Computed values

Ti6Cs2O13 (C2/m) by r²SCAN => energy above hull 3 meV/atom, cohesive energy 6.32 eV/atom, density 4.47 g/cm³
Hf4NbN5 (I4/m) by r²SCAN => resistivity times mean free path along worst axis 19.3 ×10⁻¹⁶ Ω m²
diopside-type MgCaGe2O6, N-for-O substitution (N_O), site 8f at 0.14 0.03 0.01 by DD-RSH-CAM (remark: further charges may be stable) => transition level above valence band (+3/+1) 2.12 eV, transition level below conduction band (+3/+1) 5.03 eV, transition level above valence band (+1/0) 3.06 eV, transition level below conduction band (+1/0) 4.10 eV, transition level above valence band (0/-1) 3.54 eV, transition level below conduction band (0/-1) 3.62 eV
Zr2LiN3 (Immm) by r²SCAN => mean Bader basin volume (Li) 3.3 Å³, mean Bader basin volume (Zr) 10.7 Å³, mean Bader basin volume (N) 15.2 Å³